{"formula": "Nb₂MoAu", "sg": "P4/mmm", "xc": "TPSS", "cell volume (4 atoms) [Å³]": 69.32}
{"formula": "NaAgC₂", "sg": "P4/mmm", "xc": "PBE0", "cell volume (4 atoms) [Å³]": 76.04, "volume per atom [Å³]": 19.01}
{"formula": "CrPb₂", "sg": "I4/mmm", "xc": "r2SCAN", "remark": "not the ground state", "cell volume [Å³]": 158.2, "number of formula units Z": 2}
{"formula": "Cr₂Mn₃C₂", "sg": "C2/c", "xc": "r2SCAN", "cell volume (28 atoms) [Å³]": 286.2}
{"formula": "CsPbCl₃", "sg": "Pnma", "xc": "PET-OMAD-S+D3(BJ) (machine-learned potential)", "cell volume (Z = 4) [Å³]": 611.1}
{"formula": "SiC3", "sg": "P-4m2", "xc": "GFN1-xTB (tight binding)", "cell volume (Z = 1) [Å³]": 32.83}
{"formula": "Sn2PbSi", "sg": "C2", "xc": "PET-MAD-S 1.6 (machine-learned potential)", "cell volume (Z = 4) [Å³]": 519.0}
{"formula": "ordered Sn₀.₅Ge₀.₅O₂", "sg": "Cmmm", "xc": "LDA", "cell volume (12 atoms) [Å³]": 125.6}
{"formula": "ScNbGa2Sb2", "sg": "Pm", "xc": "PBEsol", "cell volume (Z = 1) [Å³]": 116.3, "volume per atom [Å³]": 19.38}
{"formula": "Hf₃Si₃N₈", "sg": "Pm", "xc": "PET-OMat-S (machine-learned potential)", "cell volume (14 atoms) [Å³]": 188.5}
{"formula": "NbIrCu₄", "sg": "F4̄3m", "xc": "PET-OMat-S (machine-learned potential)", "cell volume (24 atoms) [Å³]": 311.1}
{"formula": "GeO2", "sg": "P43212", "xc": "PBE+D3(BJ)", "cell volume (Z = 4) [Å³]": 175.1}
{"formula": "K2AgLuCl6", "sg": "Fm-3m", "xc": "PBE", "cell volume [Å³]": 1185, "number of formula units Z": 4, "volume per atom [Å³]": 29.64}
{"formula": "Tm₂S₃", "sg": "Pnma", "xc": "r²SCAN+rVV10", "cell volume [Å³]": 406.8, "number of atoms in the cell": 20}
{"formula": "Pb₂SbNbO₆", "sg": "Pmm2", "xc": "PBEsol", "cell volume (Z = 1) [Å³]": 159.8}
{"formula": "Ga₅AlN₆", "sg": "Cmmm", "xc": "r²SCAN+D3(BJ)-ATM", "cell volume (Z = 2) [Å³]": 219.2, "volume per atom [Å³]": 9.134}
{"formula": "Sc₂Co", "sg": "I4/mcm", "xc": "r2SCAN", "cell volume (12 atoms) [Å³]": 221.5}
{"formula": "InGa₃Te₄", "sg": "P3m1", "xc": "PBE+D3(BJ)", "cell volume [Å³]": 249.7, "number of formula units Z": 1, "volume per atom [Å³]": 31.21}
{"formula": "Ca₄IrRh₂PtSi₄", "sg": "Pm", "xc": "PBEsol", "cell volume [Å³]": 231.6, "number of formula units Z": 1}
{"formula": "MgCdS₂", "sg": "P3m1", "xc": "PBE+D4", "cell volume [Å³]": 94.91, "number of formula units Z": 1}
{"formula": "SnSi₈C", "sg": "R3m", "xc": "PET-MAD-S 1.6 (machine-learned potential)", "cell volume (hexagonal axes, Z = 3) [Å³]": 580.9}
{"formula": "Sc₁₁Ir₄", "sg": "Fm3̄m", "xc": "r2SCAN", "cell volume (120 atoms) [Å³]": 2380}
{"formula": "CsRbFCl", "sg": "P4mm", "xc": "LDA", "cell volume [Å³]": 123.6, "number of formula units Z": 1, "volume per atom [Å³]": 30.91}
{"formula": "LaZrNO2", "sg": "I212121", "xc": "r2SCAN", "cell volume [Å³]": 283.4, "number of formula units Z": 4}
{"formula": "KNaAl₂Si₂", "sg": "P4mm", "xc": "r2SCAN", "cell volume [Å³]": 140.1, "number of atoms in the cell": 6}
{"formula": "Nb₁₁Ni", "sg": "Immm", "xc": "PBEsol", "cell volume [Å³]": 406.0, "number of formula units Z": 2}
{"formula": "Mg₃Sr", "sg": "Fm3̄m", "xc": "LDA", "cell volume (Z = 4) [Å³]": 422.9}
{"formula": "BaSO₄", "sg": "I4₁/amd", "xc": "r2SCAN", "cell volume (24 atoms) [Å³]": 346.1}
{"formula": "La₃In", "sg": "I4/mmm", "xc": "r2SCAN", "cell volume (8 atoms) [Å³]": 260.2}
{"formula": "SiGe₃", "sg": "R3m", "xc": "optB86b-vdW", "cell volume (hexagonal axes) [Å³]": 549.4, "number of formula units Z": 6, "volume per atom [Å³]": 22.89}
{"formula": "BeSnPSb", "sg": "Cc", "xc": "HSE06", "cell volume [Å³]": 374.5, "number of formula units Z": 4}
{"formula": "CaTa3ON5", "sg": "P32", "xc": "HSE06", "cell volume [Å³]": 363.6, "number of formula units Z": 3}